Computed values

When hexagonal Ag2GaAlO4 (P-6m2) is calculated with PET-OMAD-S+D3(BJ) (machine-learned potential), the unit cell volume is 179.1 Å³, the number of formula units Z is 2 and the volume per atom is 11.19 Å³. We ran PBE on 4H-Ag (P63/mmc) and found that its unit cell volume (4 atoms) is 71.45 Å³. We ran GFN1-xTB (tight binding) on IrNi3Si4 (Pm) (remark: doubtful: it relaxed to a cell whose proportions differ from the given one's by over 8%) and found that its unit cell volume (8 atoms) is 113.9 Å³ and its volume per atom is 14.23 Å³. We ran r2SCAN on cubic LaYMgIn (F-43m) and found that its unit cell volume is 461.4 Å³ and its number of formula units Z is 4. We ran r²SCAN+D3(BJ)-ATM on BeZn3O4 (I-42m) and found that its unit cell volume is 163.8 Å³ and its number of formula units Z is 2. When rhombohedral CdGeBr6 (R3) is calculated with PBE+D3(BJ), the unit cell volume (hexagonal axes) is 709.2 Å³, the number of formula units Z is 3 and the volume per atom is 29.55 Å³. When scheelite ScVO4 is calculated with r²SCANh, the unit cell volume is 248.1 Å³ and the number of atoms in the cell is 24. When tetragonal Ag2CoMnO4 (I-4m2) is calculated with PET-OMat-S (machine-learned potential), the unit cell volume (Z = 2) is 189.2 Å³. When GaSb is calculated with PBE, the unit cell volume is 239.9 Å³ and the number of atoms in the cell is 8. When monoclinic AuS (P21/c) is calculated with LDA (remark: doubtful: it relaxed to a cell whose proportions differ from the given one's by over 8%), the unit cell volume is 147.9 Å³, the number of formula units Z is 4 and the volume per atom is 18.49 Å³. When trigonal VSi4C5 (P3m1) is calculated with PET-OMat-S (machine-learned potential), the unit cell volume is 107.3 Å³ and the number of formula units Z is 1. When tetragonal ordered Mg0.75Zn0.25Te (I-42m) is calculated with r²SCAN+rVV10, the unit cell volume is 512.5 Å³, the number of atoms in the cell is 16 and the volume per atom is 32.03 Å³.